Simulation summary

Within r2SCAN shifted to the HSE06 gap, BaCaAs2O7 (P-1) is found to have a long-wavelength limit of the optical refractive index n∞ of 1.72, an electronic dielectric constant of 2.97, a n(589 nm) of 1.74, an optical birefringence (λ → ∞) of 0.015, an optical anisotropy Δn (589 nm) of 0.015 and an Abbe number Vd of 54.

Within r2SCAN+rVV10 shifted to the HSE06 gap, monoclinic C3H7N3O5 (C2/c) is found to have a long-wavelength limit of the optical refractive index n∞ of 1.63, an electronic dielectric constant of 2.64, a n(589 nm) of 1.64, an optical birefringence (λ → ∞) of 0.312, an optical anisotropy Δn (589 nm) of 0.330 and an Abbe number Vd of 48.

Within r2SCAN+rVV10 shifted to the HSE06 gap, Ca2Ti2O5Br2 (I4/mmm) is found to have a long-wavelength limit of the optical refractive index n∞ of 2.02, an electronic dielectric constant of 4.10, a n(589 nm) of 2.09, an optical birefringence (λ → ∞) of 0.041, an optical anisotropy Δn (589 nm) of 0.052 and an Abbe number Vd of 22.

Mg6ZnMnO8 (P4/mmm) was studied in r2SCAN+U shifted to the HSE06 gap, where its long-wavelength limit of the optical refractive index n∞ equals 1.79, its electronic dielectric constant equals 3.21, its n(589 nm) equals 1.82, its optical birefringence (λ → ∞) equals 0.017, its optical anisotropy Δn (589 nm) equals 0.020 and its Abbe number Vd equals 46.

Within r2SCAN shifted to the HSE06 gap + spin-orbit coupling, monoclinic Ac2BiH3 (C2/m) is found to have a long-wavelength limit of the optical refractive index n∞ of 3.34, an electronic dielectric constant of 11.2, a n(589 nm) of 3.54, an optical birefringence (λ → ∞) of 0.145, an optical anisotropy Δn (589 nm) of 1.043 and an absorption threshold for vertical transitions at α = 1 μm⁻¹ of 1.12 eV.

trigonal Ba2Mn2F11 (P3_2) was studied in r2SCAN+U shifted to the HSE06 gap, where its long-wavelength limit of the optical refractive index n∞ equals 1.63, its electronic dielectric constant equals 2.64, its n(589 nm) equals 1.67, its optical birefringence (λ → ∞) equals 0.013, its optical anisotropy Δn (589 nm) equals 0.021 and its Abbe number Vd equals 11.

rhombohedral Ba3CdIrO6 (R-3c) was studied in r2SCAN shifted to the HSE06 gap, where its long-wavelength limit of the optical refractive index n∞ equals 2.41, its electronic dielectric constant equals 5.82, its optical birefringence (λ → ∞) equals 0.639, its optical anisotropy Δn (589 nm) equals 1.650, its absorption threshold for vertical transitions at α = 1 μm⁻¹ equals 1.45 eV and its theoretical absorption onset relative to the band gap equals 0.17 eV.

Within r2SCAN+rVV10 shifted to the HSE06 gap, C48H26S2 (C2) is found to have a long-wavelength limit of the optical refractive index n∞ of 2.06, an electronic dielectric constant of 4.26, a n(589 nm) of 2.32, an optical birefringence (λ → ∞) of 0.596, an optical anisotropy Δn (589 nm) of 0.963 and an absorption threshold for vertical transitions at α = 1 μm⁻¹ of 2.71 eV.

Within r2SCAN shifted to the HSE06 gap, Tl2ZnPdF6 (P4/mmm) is found to have a long-wavelength limit of the optical refractive index n∞ of 1.90, an electronic dielectric constant of 3.61, a n(589 nm) of 1.97, an optical birefringence (λ → ∞) of 0.121, an optical anisotropy Δn (589 nm) of 0.169 and an Abbe number Vd of 16.

orthorhombic KCaIBr2 (Cmcm) was studied in r2SCAN+rVV10 shifted to the HSE06 gap, where its long-wavelength limit of the optical refractive index n∞ equals 1.80, its electronic dielectric constant equals 3.23, its n(589 nm) equals 1.83, its optical birefringence (λ → ∞) equals 0.029, its optical anisotropy Δn (589 nm) equals 0.034 and its Abbe number Vd equals 31.

Within r2SCAN+rVV10 shifted to the HSE06 gap, orthorhombic CsHoHgTe3 (Cmcm) is found to have a long-wavelength limit of the optical refractive index n∞ of 2.68, an electronic dielectric constant of 7.19, a n(589 nm) of 3.06, an optical birefringence (λ → ∞) of 0.274, an optical anisotropy Δn (589 nm) of 0.375 and an absorption threshold for vertical transitions at α = 1 μm⁻¹ of 1.86 eV.

Within r2SCAN+rVV10 shifted to the HSE06 gap, FrNa5As2 (Immm) is found to have a long-wavelength limit of the optical refractive index n∞ of 2.84, an electronic dielectric constant of 8.08, a n(589 nm) of 3.05, an optical birefringence (λ → ∞) of 0.075, an optical anisotropy Δn (589 nm) of 0.708 and an absorption threshold for vertical transitions at α = 1 μm⁻¹ of 0.45 eV.

orthorhombic Tl2SnI4 (Cmmm) was studied in r2SCAN shifted to the HSE06 gap + spin-orbit coupling, where its long-wavelength limit of the optical refractive index n∞ equals 2.41, its electronic dielectric constant equals 5.81, its n(589 nm) equals 2.69, its optical birefringence (λ → ∞) equals 0.020, its optical anisotropy Δn (589 nm) equals 0.046 and its absorption threshold for vertical transitions at α = 1 μm⁻¹ equals 2.46 eV.

orthorhombic NdMoO4Cl (Pbam) was studied in r2SCAN shifted to the HSE06 gap, where its long-wavelength limit of the optical refractive index n∞ equals 1.92, its electronic dielectric constant equals 3.71, its n(589 nm) equals 1.97, its optical birefringence (λ → ∞) equals 0.119, its optical anisotropy Δn (589 nm) equals 0.131 and its Abbe number Vd equals 29.

Within r2SCAN shifted to the HSE06 gap, RbAs4F13 (I-4) is found to have a long-wavelength limit of the optical refractive index n∞ of 1.54, an electronic dielectric constant of 2.38, a n(589 nm) of 1.56, an optical birefringence (λ → ∞) of 0.032, an optical anisotropy Δn (589 nm) of 0.034 and an Abbe number Vd of 51.

Cd3O2F2 (P21/c) was studied in r2SCAN shifted to the HSE06 gap, where its long-wavelength limit of the optical refractive index n∞ equals 1.85, its electronic dielectric constant equals 3.41, its n(589 nm) equals 1.93, its optical birefringence (λ → ∞) equals 0.028, its optical anisotropy Δn (589 nm) equals 0.056 and its absorption threshold for vertical transitions at α = 1 μm⁻¹ equals 2.61 eV.

ZnNiPuO6 (C2/c) was studied in r2SCAN+U shifted to the HSE06 gap, where its long-wavelength limit of the optical refractive index n∞ equals 2.61, its electronic dielectric constant equals 6.83, its n(589 nm) equals 2.98, its optical birefringence (λ → ∞) equals 0.418, its optical anisotropy Δn (589 nm) equals 0.579 and its absorption threshold for vertical transitions at α = 1 μm⁻¹ equals 2.23 eV.

Within r2SCAN+rVV10 shifted to the HSE06 gap, Tl2PaI2Cl4 (C2/m) is found to have a long-wavelength limit of the optical refractive index n∞ of 1.89, an electronic dielectric constant of 3.59, a n(589 nm) of 1.94, an optical birefringence (λ → ∞) of 0.148, an optical anisotropy Δn (589 nm) of 0.168 and an Abbe number Vd of 29.

Within r2SCAN+rVV10 shifted to the HSE06 gap, orthorhombic Cd3TeS2 (Fdd2) is found to have a long-wavelength limit of the optical refractive index n∞ of 2.46, an electronic dielectric constant of 6.06, a n(589 nm) of 2.71, an optical birefringence (λ → ∞) of 0.006, an optical anisotropy Δn (589 nm) of 0.034 and an absorption threshold for vertical transitions at α = 1 μm⁻¹ of 1.77 eV.

Within r2SCAN+rVV10 shifted to the HSE06 gap, triclinic Na3VO2(HIO6)·5H2O (P-1) is found to have a long-wavelength limit of the optical refractive index n∞ of 1.69, an electronic dielectric constant of 2.84, a n(589 nm) of 1.71, an optical birefringence (λ → ∞) of 0.062, an optical anisotropy Δn (589 nm) of 0.067 and an Abbe number Vd of 33.

triclinic Na2Ni2NpSe4 (P-1) was studied in r2SCAN shifted to the HSE06 gap, where its long-wavelength limit of the optical refractive index n∞ equals 2.93, its electronic dielectric constant equals 8.59, its n(589 nm) equals 2.37, its optical birefringence (λ → ∞) equals 0.776, its optical anisotropy Δn (589 nm) equals 0.460 and its absorption threshold for vertical transitions at α = 1 μm⁻¹ equals 1.54 eV.

Within r2SCAN+rVV10 shifted to the HSE06 gap, trigonal Rb2Sn2SbP (P3m1) is found to have a long-wavelength limit of the optical refractive index n∞ of 3.13, an electronic dielectric constant of 9.80, a n(589 nm) of 3.88, an optical birefringence (λ → ∞) of 0.345, an optical anisotropy Δn (589 nm) of 1.310 and an absorption threshold for vertical transitions at α = 1 μm⁻¹ of 0.74 eV.

Within r2SCAN+rVV10 shifted to the HSE06 gap, monoclinic C13H18N4O3 (C2/c) is found to have a long-wavelength limit of the optical refractive index n∞ of 1.69, an electronic dielectric constant of 2.87, a n(589 nm) of 1.72, an optical birefringence (λ → ∞) of 0.179, an optical anisotropy Δn (589 nm) of 0.200 and an Abbe number Vd of 32.

rhombohedral CeIn2GaI6 (R3) was studied in r2SCAN+U shifted to the HSE06 gap, where its long-wavelength limit of the optical refractive index n∞ equals 2.09, its electronic dielectric constant equals 4.37, its n(589 nm) equals 2.18, its optical birefringence (λ → ∞) equals 0.034, its optical anisotropy Δn (589 nm) equals 0.041 and its Abbe number Vd equals 16.